First-principles data

| Crystal | Space group | System | Functional | Remark | E_vac − EF [eV] |
|---|---|---|---|---|---|
| La3Si2 | P4/mbm | (110) surface, ending in 2 La over La | DFT-r2SCAN | - | 2.67 |
| Y3SiN2 | Pmmn | (011) surface | r2SCAN+rVV10 | - | 2.71 |
| titanium tantalum carbide (Ti₄Ta₂C₅) | C2/m | (101̄) face | DFT-r2SCAN | - | 3.76 |
| zirconium tantalum phosphide (ZrTaP) | Pnma | (112) face | r2SCAN+rVV10 | - | 3.94 |
| (112̄0)-oriented rhombohedral Mn₅Al₈ surface | - | terminated by 2 Al, with Mn₂Al₂ beneath | DFT-r2SCAN | - | 4.31 |
| hafnium palladium carbide (Hf₃PdC) | Cmcm | (011) face | DFT-r2SCAN | - | 3.83 |
| Co-Cu-Sn compound CoCuSn₂ | P6̄m2 | (112̄0) face, 10.0 Å thick film | DFT-r2SCAN | doubtful | 4.56 |
| (0001)-oriented rhombohedral B₁₃C₂ surface | - | terminated by half a layer of B, with 3 B beneath | DFT-r2SCAN | - | 5.26 |